formula & symmetry & method & remark & result \\
\hline
ordered Hf$_{0.5}$Ti$_{0.5}$NbC$_{2}$ & C2/m & GGA-PBEsol & - & unit cell volume 176.8 Å³; number of atoms in the cell 16 \\
Pt2 Sr1 Zr1 & P4/mmm & DFT-LDA & - & cell volume V (4 atoms) 82.93 Å³; volume per atom 20.73 Å³ \\
Al1 Fe1 Pb1 & I4mm & r2SCAN meta-GGA & doubtful: two programs disagree under PBEsol & volume of the unit cell (Z = 2) 114.2 Å³ \\
ordered Ga$_{0.5}$Al$_{0.5}$P & R3m & GGA-PBEsol & - & unit cell volume (hexagonal axes) 243.5 Å³; number of atoms in the cell 12 \\